Simulation summary

r2SCAN+rVV10 and r2SCAN gives Ge3Sb2O9 (space group P63/m) a position of the strongest infrared absorption band of 779 1/cm, an integrated intensity of the strongest infrared absorption band of 3808 km/mol, an infrared intensity sum of 10317 km/mol and a max. polar LO freq. of 928 1/cm.

DFT-r2SCAN gives CuAlSeS (space group Cc) a position of the strongest infrared absorption band of 430 1/cm, an integrated intensity of the strongest infrared absorption band of 359 km/mol, an infrared intensity sum of 1186 km/mol and a max. polar LO freq. of 473 1/cm.

r2SCAN and HSE06 gives MgAu(SeO3)2 (space group C2/m) a position of the strongest infrared absorption band of 596 1/cm, an integrated intensity of the strongest infrared absorption band of 2363 km/mol, an infrared intensity sum of 5911 km/mol and a max. polar LO freq. of 959 1/cm.

DFT-r2SCAN predicts that Ba3Al4O9 (space group P-1) has a position of the strongest infrared absorption band of 765 1/cm, an integrated intensity of the strongest infrared absorption band of 1218 km/mol, an infrared intensity sum of 9663 km/mol and a max. polar LO freq. of 890 1/cm.

r2SCAN+U+rVV10 and HSE06 predicts that CrOF (space group Cmcm) has a position of the strongest infrared absorption band of 526 1/cm, an integrated intensity of the strongest infrared absorption band of 823 km/mol, an infrared intensity sum of 1640 km/mol and a max. polar LO freq. of 753 1/cm.

r2SCAN and HSE06 gives CaCuSi4O10 (space group P4/ncc) a position of the strongest infrared absorption band of 1058 1/cm, an integrated intensity of the strongest infrared absorption band of 2531 km/mol, an infrared intensity sum of 12311 km/mol and a max. polar LO freq. of 1296 1/cm.

DFT-r2SCAN predicts that Ba2SnF8 (space group C2/m) has a position of the strongest infrared absorption band of 231 1/cm, an integrated intensity of the strongest infrared absorption band of 405 km/mol, an infrared intensity sum of 2409 km/mol and a max. polar LO freq. of 635 1/cm.

DFT-r2SCAN gives Ti3Sn7O20 (space group Cmmm) a position of the strongest infrared absorption band of 381 1/cm, an integrated intensity of the strongest infrared absorption band of 8389 km/mol, an infrared intensity sum of 36126 km/mol and a max. polar LO freq. of 766 1/cm.

DFT-r2SCAN predicts that ferruccite (NaBF4) (space group Cmcm) has a position of the strongest infrared absorption band of 1020 1/cm, an integrated intensity of the strongest infrared absorption band of 606 km/mol, an infrared intensity sum of 2034 km/mol and a max. polar LO freq. of 1182 1/cm.

DFT-r2SCAN gives Sn4(C2O4)(PO4)2 (space group P21/c) a position of the strongest infrared absorption band of 1034 1/cm, an integrated intensity of the strongest infrared absorption band of 2526 km/mol, an infrared intensity sum of 17020 km/mol and a max. polar LO freq. of 1660 1/cm.

r2SCAN+rVV10 and r2SCAN gives InSnAsSe (space group P3m1) a position of the strongest infrared absorption band of 175 1/cm, an integrated intensity of the strongest infrared absorption band of 285 km/mol, an infrared intensity sum of 504 km/mol and a max. polar LO freq. of 232 1/cm.

r2SCAN+rVV10 and r2SCAN gives CaY2Se2S2 (space group P2/m) a position of the strongest infrared absorption band of 176 1/cm, an integrated intensity of the strongest infrared absorption band of 589 km/mol, an infrared intensity sum of 3039 km/mol and a max. polar LO freq. of 348 1/cm.

DFT-r2SCAN predicts that Ge2Ta2O8(SO4) (space group Cc) has a position of the strongest infrared absorption band of 790 1/cm, an integrated intensity of the strongest infrared absorption band of 2473 km/mol, an infrared intensity sum of 20150 km/mol and a max. polar LO freq. of 1248 1/cm.

r2SCAN+rVV10 and r2SCAN gives MgCdSeS (space group P3m1) a position of the strongest infrared absorption band of 286 1/cm, an integrated intensity of the strongest infrared absorption band of 397 km/mol, an infrared intensity sum of 1123 km/mol and a max. polar LO freq. of 385 1/cm.

r2SCAN+U+rVV10 and HSE06 gives Cs2CoI4 (space group Pnma) a position of the strongest infrared absorption band of 210 1/cm, an integrated intensity of the strongest infrared absorption band of 71.8 km/mol, an infrared intensity sum of 323 km/mol and a max. polar LO freq. of 219 1/cm.

DFT-r2SCAN predicts that Ca3Al2O6 (space group I4/mmm) has a position of the strongest infrared absorption band of 437 1/cm, an integrated intensity of the strongest infrared absorption band of 2394 km/mol, an infrared intensity sum of 7922 km/mol and a max. polar LO freq. of 825 1/cm.

DFT-r2SCAN gives YAgCr2O8 (space group I-4) a position of the strongest infrared absorption band of 858 1/cm, an integrated intensity of the strongest infrared absorption band of 4781 km/mol, an infrared intensity sum of 9632 km/mol and a max. polar LO freq. of 949 1/cm.

DFT-r2SCAN gives SrYCuSeS2 (space group Cmcm) a position of the strongest infrared absorption band of 205 1/cm, an integrated intensity of the strongest infrared absorption band of 642 km/mol, an infrared intensity sum of 1958 km/mol and a max. polar LO freq. of 305 1/cm.

DFT-r2SCAN gives CaMg2WN4 (space group Pmn21) a position of the strongest infrared absorption band of 746 1/cm, an integrated intensity of the strongest infrared absorption band of 1945 km/mol, an infrared intensity sum of 7741 km/mol and a max. polar LO freq. of 930 1/cm.

DFT-r2SCAN predicts that BaC4O4 (space group I4/mcm) has a position of the strongest infrared absorption band of 1534 1/cm, an integrated intensity of the strongest infrared absorption band of 3525 km/mol, an infrared intensity sum of 7881 km/mol and a max. polar LO freq. of 1660 1/cm.

DFT-r2SCAN gives Sn(SO3)2 (space group P21/c) a position of the strongest infrared absorption band of 847 1/cm, an integrated intensity of the strongest infrared absorption band of 1873 km/mol, an infrared intensity sum of 6963 km/mol and a max. polar LO freq. of 1048 1/cm.

r2SCAN+U+rVV10 and HSE06 gives MnMoTeO6 (space group P21212) a position of the strongest infrared absorption band of 655 1/cm, an integrated intensity of the strongest infrared absorption band of 1408 km/mol, an infrared intensity sum of 8703 km/mol and a max. polar LO freq. of 980 1/cm.

r2SCAN+rVV10 and r2SCAN gives CaLaAsTe (space group R3m) a position of the strongest infrared absorption band of 165 1/cm, an integrated intensity of the strongest infrared absorption band of 812 km/mol, an infrared intensity sum of 1422 km/mol and a max. polar LO freq. of 234 1/cm.

DFT-r2SCAN gives Y2Pd2O5 (space group P42/m) a position of the strongest infrared absorption band of 456 1/cm, an integrated intensity of the strongest infrared absorption band of 1631 km/mol, an infrared intensity sum of 5818 km/mol and a max. polar LO freq. of 647 1/cm.